DFT results

Cd4S3Se (Cm, #8) was studied in PBEsol+D3(BJ), where its cell volume equals 403.4 Å³, its number of formula units Z equals 2 and its volume per atom equals 25.21 Å³. Within DFT (PBEsol), Ti3NbN (Pm-3m, #221) is found to have a cell volume (5 atoms) of 70.48 Å³. La3FeN4H (I4/mcm, #140) was studied in r2SCAN meta-GGA, where its cell volume (36 atoms) equals 521.6 Å³. CaIrPtO6 (P312, #149) was studied in PET-OMat-S (machine-learned potential), where its cell volume equals 120.3 Å³ and its number of formula units Z equals 1. Within DFT-LDA, CuIn (P63/mmc) is found to have a cell volume of 69.77 Å³ and a number of atoms in the cell of 4. Within r2SCAN+rVV10, K3LiI4 (R3m) is found to have a cell volume (hexagonal axes) of 1006 Å³ and a number of formula units Z of 3. AuCd8In15Ge8As32 (I-4) was studied in r2SCAN+rVV10, where its cell volume equals 3378 Å³ and its number of atoms in the cell equals 128. perovskite NaWO3 was studied in r2SCAN meta-GGA, where its cell volume equals 58.25 Å³ and its number of atoms in the cell equals 5.